Within r2SCAN+U, Li3Ni3FeO8 (No. 2) is found to have a unit-cell volume of 136.2 Å³ and a number of formula units Z of 1.

Within DFT-r2SCAN, HfGaAl (No. 129) is found to have a unit-cell volume (6 atoms) of 103.9 Å³ and a volume per atom of 17.32 Å³.

Within DFT-PBEsol, Sr2HfSnO6 (P4/mmm) is found to have a unit-cell volume of 135.8 Å³ and a number of atoms in the cell of 10.

Within PET-MAD-S 1.6 (machine-learned potential), ordered SnPbSe0.5Te1.5 (No. 8) is found to have a unit-cell volume (16 atoms) of 521.2 Å³.

Hf6FeGa2 (No. 189) was studied in DFT-r2SCAN, where its unit-cell volume (9 atoms) equals 172.5 Å³ and its volume per atom equals 19.17 Å³.

RbMgSb (No. 194) was studied in HSEsol, where its unit-cell volume equals 218.7 Å³ and its number of atoms in the cell equals 6.

PtZnSi (No. 129) was studied in DFT-r2SCAN, where its unit-cell volume equals 98.64 Å³, its number of atoms in the cell equals 6 and its volume per atom equals 16.44 Å³.

Within SevenNet-l3i5 (machine-learned potential), Sr3HfZrO7 (I4mm) is found to have a unit-cell volume (Z = 2) of 365.3 Å³.